Calculated properties

G0W0 with spin-orbit coupling gives Zn4TeSe3 (space group I-42m) a calculated band gap of 2.38 eV.
optB86b-vdW gives CdAl4P4Se (space group R3m) an energy of formation of -0.61 eV per atom.
r2SCAN + SOC predicts that the lanthanum indium sulfide La3In5S12 (space group Ia-3d) has a valence spin splitting of 0.00 meV, a valence spin splitting coefficient α of 0.00 eV Å, a conduction spin splitting of 0.00 meV and a conduction spin splitting coefficient α of 0.00 eV Å.
r2SCAN predicts that Ta3Al (space group Cmcm) has a volume of 17.3 Å³ per atom.
r2SCAN+rVV10 gives an electron trapped by its own lattice distortion in skippenite (Bi2TeSe2) (remark: no self-trapped carrier was found) a trapping energy of 0.00 eV.
r2SCAN predicts that the barium niobium oxide Ba3Nb2O7 (space group I4/mmm) has a volume of 15.1 Å³ per atom.
r2SCAN predicts that intermetallic Sr2AgSn6 (space group Amm2) has a volume of 29.4 Å³ per atom.
PET-OMAD-S (machine-learned potential) predicts that intermetallic TiNbPd4Al2 (space group P-3m1) (2 + 2 superlattice) has a shear modulus (Hill average) of 56.11 GPa, a Young's modulus (Hill average) of 151.2 GPa, a Poisson's ratio (Hill average) of 0.347, a longitudinal speed of sound in a polycrystal of 5.404 km/s, a transverse speed of sound in a polycrystal of 2.615 km/s and an elastic Debye temperature of 349.5 K.
HSE06 + SOC predicts that electrons in Zn4P6N12Se (space group I-43m) has a Seebeck coefficient at 300 K (doping 1e+18 per cm³) of -482 μV/K, a Seebeck coefficient at 300 K (doping 1e+19 per cm³) of -287 μV/K, a Seebeck coefficient at 300 K (doping 1e+20 per cm³) of -114 μV/K and a Seebeck coefficient at 300 K (doping 1e+21 per cm³) of -52 μV/K.
PBEsol predicts that the rubidium rhodium fluoride RbRh2F6 (space group Fd-3m) has an energy of formation of -1.68 eV per atom.
r2SCAN gives intermetallic ScTiZn2 (space group P4/mmm) a reflectance (450 nm) of 53 %, a reflectance (550 nm) of 52 %, a reflectance (633 nm) of 50 % and a reflectance (650 nm) of 49 %.
HSE06 predicts that GaSeBr (space group Pmn2_1) has a calculated band gap of 3.26 eV.